When synthetic diamond (C) grown at 1500 °C and containing boron impurities at 10^20.4 per cm³ is calculated with VASP (PBEsol), the log10 of the holes per cm³ is 20.40 and the supersaturation is 0.261 eV. We ran VASP (PBEsol) on ZnTe with As impurities at 10^19.9 cm⁻³, grown at 700 °C under conditions corresponding to 0.3 on a scale from anion-poor (0) to anion-rich (1) and found that its log10 of the holes per cm³ is 19.90, its log10 of the solubility per cm³ is 20.08 and its supersaturation is -0.0799 eV. When ZnTe with Li impurities at 10^20.2 cm⁻³, grown at 1000 °C under conditions corresponding to 0.25 on a scale from anion-poor (0) to anion-rich (1) is calculated with VASP (PBEsol), the log10 of the holes per cm³ is 19.62, the log10 of the compensating charge per cm³ is 19.47, the log10 of the solubility per cm³ is 21.09 and the supersaturation is -0.148 eV. When CdTe with As impurities at 10^17.5 cm⁻³, grown at 950 °C under conditions corresponding to 0.3 on a scale from anion-poor (0) to anion-rich (1) is calculated with VASP (PBEsol with hybrid band edges), the log10 of the holes per cm³ is 17.26, the acceptor level is 0.0729 eV, the log10 of the compensating charge per cm³ is 16.75 and the supersaturation is -0.618 eV. When GaAs with Ge impurities at 10^17.9 cm⁻³, grown at 1000 °C under conditions corresponding to 0 on a scale from anion-poor (0) to anion-rich (1) is calculated with VASP (PBEsol), the log10 of the holes per cm³ is 18.23, the acceptor level is 0.0284 eV and the supersaturation is -1.05 eV. We ran our DFT code (r²SCAN) on InSe with dopant densities of 10^17.55 cm⁻³ for Cd and 10^19 cm⁻³ for O after growth at 650 °C with anion share 1 and found that its log10 of the holes per cm³ is 17.41, its log10 of the compensating charge per cm³ is 14.86 and its supersaturation is 0.345 eV. When GaAs grown in a hydrogen ambient (10^−1 bar, 550 °C, anion share 0.52) with Be at a doping level of 10^19.25 cm⁻³ and given a post-growth anneal at 550 °C is calculated with HSE (33% exact exchange) defect energies in mass action, the log10 of the holes per cm³ is 19.25 and the supersaturation is -0.0721 eV. We ran our DFT code (r²SCAN) on GaAs grown in a hydrogen ambient (10^−1 bar, 475 °C, anion share 0.7) with Mg at a doping level of 10^19.6 cm⁻³ and given a post-growth anneal at 475 °C and found that its log10 of the holes per cm³ is 19.60, its log10 of the solubility per cm³ is 18.58 and its supersaturation is 0.317 eV.